r²SCAN+U+rVV10 gives RbAgCoBr4 in P21/m a zz component of the Rb electric-field-gradient tensor in its principal axis system of -1.26 ×10²¹ V/m², an electric field gradient asymmetry η at the rubidium nucleus of 0.28, an unsigned quadrupole coupling constant (QCC) of Rb of 4.07 MHz, a highest-frequency Rb NQR line of 2.06 MHz, a zz component of the Ag electric-field-gradient tensor in its principal axis system of -4.15 ×10²¹ V/m² and an electric field gradient asymmetry η at the silver nucleus of 0.90.
r²SCAN gives AuGe in P63/mmc a zz component of the Ge electric-field-gradient tensor in its principal axis system of -0.71 ×10²¹ V/m², an electric field gradient asymmetry η at the germanium nucleus of 0.00, an unsigned quadrupole coupling constant (QCC) of Ge of 3.38 MHz and a highest-frequency Ge NQR line of 0.564 MHz.
r²SCAN gives La5Rh2Ge5 in C2/m a zz component of the Rh electric-field-gradient tensor in its principal axis system of 13.3 ×10²¹ V/m² and an electric field gradient asymmetry η at the rhodium nucleus of 0.23.
r²SCAN predicts that BaMg11Au in C2/m has a zz component of the Ba electric-field-gradient tensor in its principal axis system of 3.61 ×10²¹ V/m², an electric field gradient asymmetry η at the barium nucleus of 0.12, an unsigned quadrupole coupling constant (QCC) of Ba of 20.6 MHz and a highest-frequency Ba NQR line of 10.3 MHz.
r²SCAN+rVV10 predicts that CsCu2IBrCl in P21/m has a zz component of the Cs electric-field-gradient tensor in its principal axis system of 2.34 ×10²¹ V/m², an electric field gradient asymmetry η at the cesium nucleus of 0.95, an unsigned quadrupole coupling constant (QCC) of Cs of 0.194 MHz, a highest-frequency Cs NQR line of 0.038 MHz, a zz component of the Cu electric-field-gradient tensor in its principal axis system of -2.41 ×10²¹ V/m² and an electric field gradient asymmetry η at the copper nucleus of 0.83.
r²SCAN predicts that PuMo2Si2C in P4/mmm has a zz component of the C electric-field-gradient tensor in its principal axis system of 2.79 ×10²¹ V/m² and an electric field gradient asymmetry η at the carbon nucleus of 0.00.
r²SCAN+rVV10 predicts that TlMnGeSe3 in P21/m has a zz component of the Ge electric-field-gradient tensor in its principal axis system of -5.07 ×10²¹ V/m², an electric field gradient asymmetry η at the germanium nucleus of 0.18, an unsigned quadrupole coupling constant (QCC) of Ge of 24.0 MHz and a highest-frequency Ge NQR line of 4.00 MHz.
r²SCAN gives SrRhGe in P213 a zz component of the Sr electric-field-gradient tensor in its principal axis system of -0.67 ×10²¹ V/m², an electric field gradient asymmetry η at the strontium nucleus of 0.00, an unsigned quadrupole coupling constant (QCC) of Sr of 4.96 MHz, a highest-frequency Sr NQR line of 0.827 MHz, a zz component of the Rh electric-field-gradient tensor in its principal axis system of 3.23 ×10²¹ V/m² and an electric field gradient asymmetry η at the rhodium nucleus of 0.00.
r²SCAN predicts that Zr2CBi in P63/mmc has a zz component of the Zr electric-field-gradient tensor in its principal axis system of 3.60 ×10²¹ V/m², an electric field gradient asymmetry η at the zirconium nucleus of 0.00, an unsigned quadrupole coupling constant (QCC) of Zr of 15.3 MHz, a highest-frequency Zr NQR line of 4.60 MHz, a zz component of the C electric-field-gradient tensor in its principal axis system of 0.13 ×10²¹ V/m² and an electric field gradient asymmetry η at the carbon nucleus of 0.00.
r²SCAN gives SrRh2Sb2 in C2/m a zz component of the Sb electric-field-gradient tensor in its principal axis system of 23.1 ×10²¹ V/m², an electric field gradient asymmetry η at the antimony nucleus of 0.12, an unsigned quadrupole coupling constant (QCC) of Sb of 304 MHz and a highest-frequency Sb NQR line of 90.9 MHz.
r²SCAN gives InHfS2 in R3m a zz component of the In electric-field-gradient tensor in its principal axis system of 16.9 ×10²¹ V/m², an electric field gradient asymmetry η at the indium nucleus of 0.00, an unsigned quadrupole coupling constant (QCC) of In of 315 MHz, a highest-frequency In NQR line of 52.5 MHz, a zz component of the Hf electric-field-gradient tensor in its principal axis system of -5.20 ×10²¹ V/m² and an electric field gradient asymmetry η at the hafnium nucleus of 0.00.
r²SCAN gives MgGaAlO4 in P4122 a zz component of the Mg electric-field-gradient tensor in its principal axis system of -0.30 ×10²¹ V/m², an electric field gradient asymmetry η at the magnesium nucleus of 0.41, an unsigned quadrupole coupling constant (QCC) of Mg of 1.42 MHz, a highest-frequency Mg NQR line of 0.414 MHz, a zz component of the Ga electric-field-gradient tensor in its principal axis system of -2.08 ×10²¹ V/m² and an electric field gradient asymmetry η at the gallium nucleus of 0.94.
r²SCAN gives Y3CoAg2 in Cmmm a zz component of the Co electric-field-gradient tensor in its principal axis system of -0.48 ×10²¹ V/m², an electric field gradient asymmetry η at the cobalt nucleus of 0.16, an unsigned quadrupole coupling constant (QCC) of Co of 4.89 MHz and a highest-frequency Co NQR line of 1.04 MHz.
r²SCAN+U gives MgCrP2O7 in P-1 a zz component of the Mg electric-field-gradient tensor in its principal axis system of 1.92 ×10²¹ V/m², an electric field gradient asymmetry η at the magnesium nucleus of 0.35, an unsigned quadrupole coupling constant (QCC) of Mg of 9.24 MHz, a highest-frequency Mg NQR line of 2.71 MHz, a zz component of the Cr electric-field-gradient tensor in its principal axis system of 1.21 ×10²¹ V/m² and an electric field gradient asymmetry η at the chromium nucleus of 0.31.
r²SCAN+rVV10 gives Rb5Pb3Br12 in P-62m a zz component of the Pb electric-field-gradient tensor in its principal axis system of 10.6 ×10²¹ V/m² and an electric field gradient asymmetry η at the lead nucleus of 0.93.
r²SCAN+rVV10 gives Ag2AuSnTe4 in I-42m a zz component of the Ag electric-field-gradient tensor in its principal axis system of -2.35 ×10²¹ V/m², an electric field gradient asymmetry η at the silver nucleus of 0.00, a zz component of the Sn electric-field-gradient tensor in its principal axis system of -0.44 ×10²¹ V/m², an electric field gradient asymmetry η at the tin nucleus of 0.00, a zz component of the Te electric-field-gradient tensor in its principal axis system of 36.5 ×10²¹ V/m² and an electric field gradient asymmetry η at the tellurium nucleus of 0.42.
r²SCAN predicts that Fr3AmSb2O6 in P-3m1 has a zz component of the Sb electric-field-gradient tensor in its principal axis system of -27.9 ×10²¹ V/m², an electric field gradient asymmetry η at the antimony nucleus of 0.00, an unsigned quadrupole coupling constant (QCC) of Sb of 366 MHz, a highest-frequency Sb NQR line of 110 MHz, a zz component of the O electric-field-gradient tensor in its principal axis system of 8.51 ×10²¹ V/m² and an electric field gradient asymmetry η at the oxygen nucleus of 0.07.
r²SCAN gives Sc3CuAg2 in P4/mmm a zz component of the Cu electric-field-gradient tensor in its principal axis system of 0.68 ×10²¹ V/m², an electric field gradient asymmetry η at the copper nucleus of 0.00, an unsigned quadrupole coupling constant (QCC) of Cu of 3.60 MHz, a highest-frequency Cu NQR line of 1.80 MHz, a zz component of the Ag electric-field-gradient tensor in its principal axis system of -0.99 ×10²¹ V/m² and an electric field gradient asymmetry η at the silver nucleus of 0.00.
r²SCAN+rVV10 predicts that C16H14CuN8 in P21/c has a zz component of the Cu electric-field-gradient tensor in its principal axis system of -4.42 ×10²¹ V/m², an electric field gradient asymmetry η at the copper nucleus of 0.82, an unsigned quadrupole coupling constant (QCC) of Cu of 23.5 MHz and a highest-frequency Cu NQR line of 13.0 MHz.
r²SCAN gives Fe2IrPt2 in Immm a zz component of the Fe electric-field-gradient tensor in its principal axis system of -1.87 ×10²¹ V/m² and an electric field gradient asymmetry η at the iron nucleus of 0.26.
r²SCAN+rVV10 predicts that RbTlAgCl6 in C2 has a zz component of the Ag electric-field-gradient tensor in its principal axis system of -8.56 ×10²¹ V/m² and an electric field gradient asymmetry η at the silver nucleus of 0.05.
r²SCAN predicts that HoErO2Se in P21/m has a zz component of the Se electric-field-gradient tensor in its principal axis system of 5.33 ×10²¹ V/m² and an electric field gradient asymmetry η at the selenium nucleus of 1.
r²SCAN gives Ca3Rh4Sn13 in Pm-3n a zz component of the Ca electric-field-gradient tensor in its principal axis system of 1.81 ×10²¹ V/m², an electric field gradient asymmetry η at the calcium nucleus of 0.00, an unsigned quadrupole coupling constant (QCC) of Ca of 1.79 MHz, a highest-frequency Ca NQR line of 0.383 MHz, a zz component of the Rh electric-field-gradient tensor in its principal axis system of 1.73 ×10²¹ V/m² and an electric field gradient asymmetry η at the rhodium nucleus of 0.00.
r²SCAN+rVV10 predicts that Ba2CdBiP in P21/m has a zz component of the P electric-field-gradient tensor in its principal axis system of 5.06 ×10²¹ V/m² and an electric field gradient asymmetry η at the phosphorus nucleus of 0.46.
r²SCAN gives Zn2SnO4 in P4122 a zz component of the Sn electric-field-gradient tensor in its principal axis system of 3.02 ×10²¹ V/m² and an electric field gradient asymmetry η at the tin nucleus of 0.85.
r²SCAN gives La8CoPt2 in C2/m a zz component of the Co electric-field-gradient tensor in its principal axis system of -8.57 ×10²¹ V/m², an electric field gradient asymmetry η at the cobalt nucleus of 0.51, an unsigned quadrupole coupling constant (QCC) of Co of 87.1 MHz and a highest-frequency Co NQR line of 18.2 MHz.
r²SCAN predicts that NaPrGeS4 in P21/m has a zz component of the Na electric-field-gradient tensor in its principal axis system of -0.35 ×10²¹ V/m², an electric field gradient asymmetry η at the sodium nucleus of 0.82, an unsigned quadrupole coupling constant (QCC) of Na of 0.881 MHz, a highest-frequency Na NQR line of 0.488 MHz, a zz component of the Ge electric-field-gradient tensor in its principal axis system of -3.15 ×10²¹ V/m² and an electric field gradient asymmetry η at the germanium nucleus of 0.02.
r²SCAN+rVV10 predicts that Ba5YSe6 in C2/m has a zz component of the Y electric-field-gradient tensor in its principal axis system of 0.21 ×10²¹ V/m² and an electric field gradient asymmetry η at the yttrium nucleus of 0.51.
r²SCAN gives Bi2O2Se in I4/mmm a zz component of the Bi electric-field-gradient tensor in its principal axis system of -14.1 ×10²¹ V/m², an electric field gradient asymmetry η at the bismuth nucleus of 0.00, an unsigned quadrupole coupling constant (QCC) of Bi of 144 MHz, a highest-frequency Bi NQR line of 24.0 MHz, a zz component of the O electric-field-gradient tensor in its principal axis system of 0.073 ×10²¹ V/m² and an electric field gradient asymmetry η at the oxygen nucleus of 0.00.
r²SCAN+U predicts that CuFeF6 in Fm-3m has a zz component of the Cu electric-field-gradient tensor in its principal axis system of 0.00 ×10²¹ V/m², a zz component of the Fe electric-field-gradient tensor in its principal axis system of 0.00 ×10²¹ V/m², a zz component of the F electric-field-gradient tensor in its principal axis system of 18.9 ×10²¹ V/m² and an electric field gradient asymmetry η at the fluorine nucleus of 0.00.
r²SCAN gives CdSb2O6 in P-31m a zz component of the Cd electric-field-gradient tensor in its principal axis system of -0.77 ×10²¹ V/m², an electric field gradient asymmetry η at the cadmium nucleus of 0.00, a zz component of the Sb electric-field-gradient tensor in its principal axis system of 5.61 ×10²¹ V/m², an electric field gradient asymmetry η at the antimony nucleus of 0.00, an unsigned quadrupole coupling constant (QCC) of Sb of 73.6 MHz and a highest-frequency Sb NQR line of 22.1 MHz.
r²SCAN gives InIr3Te5 in P2/m a zz component of the In electric-field-gradient tensor in its principal axis system of -14.9 ×10²¹ V/m², an electric field gradient asymmetry η at the indium nucleus of 0.92, an unsigned quadrupole coupling constant (QCC) of In of 278 MHz and a highest-frequency In NQR line of 43.0 MHz.